At the N12 level, tetragonal La2ScCu (space group P4mm) shows a unit cell volume of 106.5 Å³, a number of atoms in the cell of 4 and a volume per atom of 26.61 Å³.
At the DFT (r2SCAN) level, rhombohedral Y12Hf15N28 (space group R-3) shows a cell volume V (hexagonal axes, Z = 3) of 2137 Å³.
According to r2SCAN+rVV10, trigonal Zr2OCl (space group P-3m1) has a unit cell volume of 133.8 Å³ and a number of atoms in the cell of 8.
According to r2SCAN+D3(BJ)+SOC, cubic Te (space group Pm-3m) has a cell volume of 32.04 Å³ and a number of atoms in the cell of 1.
According to DFT (r2SCAN), cubic FeGe (space group Pm-3m) has a volume of the conventional unit cell of 23.34 Å³ and a number of atoms in the cell of 2.
At the DFT (PBEsol) level, tetragonal ordered Cd0.2Hg0.8Se0.8Te0.2 (space group I-4m2) shows a unit cell volume of 595.7 Å³, a number of atoms in the cell of 20 and a volume per atom of 29.78 Å³.
According to r2SCAN+rVV10, monoclinic SrCa2LaSe4 (space group P2/m) has a conventional cell volume (Z = 1) of 218.7 Å³ and a volume per atom of 27.34 Å³.
According to DFT (r2SCAN), monoclinic BaAl4Se7 (space group Pc) has a unit-cell volume (24 atoms) of 641.8 Å³.
At the DFT (r2SCAN) level, rhombohedral (CO2)3(Cl2) (space group R-3c) shows a unit cell volume (hexagonal axes) of 1311 Å³ and a number of formula units Z of 6.
At the DFT (r2SCAN) level, hexagonal Mg2Ni3As (space group P6_3/mmc) shows a volume of the conventional unit cell of 160.4 Å³ and a number of formula units Z of 2.
According to SevenNet-l3i5 (machine-learned potential), rhombohedral TiVC2 (space group R-3m) has a unit-cell volume (hexagonal axes) of 114.7 Å³ and a number of formula units Z of 3.
At the DFT (PBEsol) level, orthorhombic MnCoP (space group Pnma) shows a unit cell volume (Z = 4) of 130.0 Å³.
At the r2SCAN+D3(BJ) level, LiZnCl3 (space group C2/m) shows a unit cell volume of 443.2 Å³, a number of formula units Z of 4 and a volume per atom of 22.16 Å³.
According to AM05, triclinic Cu4SiGeS6 (space group P1) has a cell volume of 213.1 Å³, a number of formula units Z of 1 and a volume per atom of 17.76 Å³.
At the MACE-MPA-0 (machine-learned potential) level, tetragonal Ti4Ag3AuHg8 (space group I4/mmm) shows a volume of the unit cell of 632.5 Å³ and a number of formula units Z of 2.
According to DFT (PBEsol), trigonal LuYO3 (space group P3m1) has a cell volume (Z = 1) of 63.56 Å³.
According to SevenNet-0 (machine-learned potential), TaNbV3 (space group Cm) has a cell volume of 155.7 Å³ and a number of formula units Z of 2.
At the DFT (r2SCAN) level, monoclinic Ti3NbO8 (space group P2/m) shows a unit cell volume of 129.1 Å³ and a number of formula units Z of 1.
At the r2SCAN+rVV10 level, monoclinic Na2TlInI4 (space group P2/m) shows a cell volume V of 297.1 Å³ and a number of atoms in the cell of 8.
According to PET-OMAD-S (machine-learned potential), monoclinic Y2GeO5 (space group C2/c) has a volume of the unit cell of 891.2 Å³, a number of atoms in the cell of 64 and a volume per atom of 13.92 Å³.
At the PET-OMat-S (machine-learned potential) level, tetragonal AgNi6Au (space group P4/mmm) shows a volume of the conventional unit cell of 99.84 Å³, a number of atoms in the cell of 8 and a volume per atom of 12.48 Å³.
At the r2SCAN+rVV10 level, hexagonal Ba2EuI6 (space group P-62m) shows a unit cell volume (9 atoms) of 353.7 Å³ and a volume per atom of 39.30 Å³.
At the r2SCAN+rVV10 level, trigonal LuAgTe2 (space group P3m1) shows a cell volume V (4 atoms) of 122.2 Å³.
At the DFT-LDA level, cubic FePd (space group Pm-3m) (remark: not the ground state) shows a unit cell volume of 26.05 Å³ and a number of formula units Z of 1.
According to DFT (r2SCAN), MgBeSn2P2As2 (space group P1) has a volume of the unit cell (Z = 1) of 188.2 Å³.
According to DFT (r2SCAN), trigonal ZrV2O6I2 (space group P-3m1) has a conventional cell volume (11 atoms) of 323.8 Å³.
According to hybrid DFT (HSE06), CsBaF3 (space group R3c) has a volume of the unit cell (hexagonal axes, Z = 6) of 758.4 Å³.
At the DFT (PBEsol) level, rhombohedral TiSiC2 (space group R3m) shows a volume of the conventional unit cell (hexagonal axes) of 139.0 Å³ and a number of atoms in the cell of 12.
At the MEAM (force field) level, tetragonal Mn8Co (space group I4/mmm) (remark: not the ground state) shows a cell volume (18 atoms) of 220.5 Å³ and a volume per atom of 12.25 Å³.
According to r2SCAN+rVV10, cubic LiTl2WCl6 (space group Fm-3m) has a unit cell volume (Z = 4) of 958.4 Å³ and a volume per atom of 23.96 Å³.
According to DFT (r2SCAN), triclinic Hg(ClO2)Br (space group P1) has a unit cell volume (5 atoms) of 119.9 Å³.
According to MACE-MPA-0 (machine-learned potential), tetragonal ordered Sr0.5Ba0.5HfO3 (space group P4/mmm) has a volume of the conventional unit cell (10 atoms) of 145.2 Å³ and a volume per atom of 14.53 Å³.